First-principles data

Calculations on Ag2HfTe3 in C2/m, no. 12 with r²SCAN yield a r2SCAN Boltzmann-transport lattice thermal conductivity κ_l along the best-conducting direction at room temperature of 1.02 W/(m K).
With r²SCAN, we obtain for AlSb in P63mc, no. 186 a r2SCAN Boltzmann-transport lattice thermal conductivity κ_l along the best-conducting direction at room temperature of 50.90 W/(m K).
With r²SCAN, we obtain for BaBiSe3 in P212121, no. 19 a r2SCAN Boltzmann-transport lattice thermal conductivity κ_l along the best-conducting direction at room temperature of 0.52 W/(m K).
Calculations on BaSiO3 in P21/c, no. 14 with r²SCAN yield a r2SCAN Boltzmann-transport lattice thermal conductivity κ_l along the best-conducting direction at room temperature of 1.87 W/(m K).
Calculations on AlSiCN in Pmn21, no. 31 (temperature: 300) with r²SCAN yield a r2SCAN Boltzmann-transport lattice thermal conductivity κ_l along the best-conducting direction at room temperature of 294.21 W/(m K), an average LTC at room temperature excluding isotope scattering, from r2SCAN Boltzmann transport calculations of 262.13 W/(m K), a four-phonon scattering rate of heat-carrying phonons normalized to their total rate at room temperature (Boltzmann equation, r2SCAN functional) of 1.5 %, a r2SCAN BTE mean free path Λ_50 at 50% thermal conductivity accumulation at room temperature of 442.4 nm, a lattice contribution to the thermal conductivity along a at room temperature (Boltzmann transport, r2SCAN functional) of 294.21 W/(m K) and a κ_L along b at room temperature (r2SCAN, phonon BTE) of 237.64 W/(m K).
Calculations on MgHgZn2S4 in I-4, no. 82 (temperature: 300, grain: 20) with r²SCAN yield a r2SCAN Boltzmann-transport lattice thermal conductivity κ_l along the best-conducting direction at room temperature of 3.33 W/(m K), an average LTC at room temperature excluding isotope scattering, from r2SCAN Boltzmann transport calculations of 3.31 W/(m K), a four-phonon scattering rate of heat-carrying phonons normalized to their total rate at room temperature (Boltzmann equation, r2SCAN functional) of 25.3 %, a r2SCAN BTE mean free path Λ_50 at 50% thermal conductivity accumulation at room temperature of 128.0 nm, a lattice contribution to the thermal conductivity along a at room temperature (Boltzmann transport, r2SCAN functional) of 3.33 W/(m K) and a κ_L along b at room temperature (r2SCAN, phonon BTE) of 3.33 W/(m K).
Calculations on K2AgSb in Cmcm, no. 63 with r²SCAN yield a r2SCAN Boltzmann-transport lattice thermal conductivity κ_l along the best-conducting direction at room temperature of 1.04 W/(m K).
Calculations on MoGe2 in P6222, no. 180 (temperature: 300) with r²SCAN (remark: without scattering by electrons) yield a r2SCAN Boltzmann-transport lattice thermal conductivity κ_l along the best-conducting direction at room temperature of 9.85 W/(m K), an average LTC at room temperature excluding isotope scattering, from r2SCAN Boltzmann transport calculations of 7.41 W/(m K), a lattice contribution to the thermal conductivity along a at room temperature (Boltzmann transport, r2SCAN functional) of 5.27 W/(m K), a κ_L along b at room temperature (r2SCAN, phonon BTE) of 5.27 W/(m K) and a c-axis lattice thermal conductivity at room temperature from the Boltzmann transport equation with r2SCAN of 9.85 W/(m K).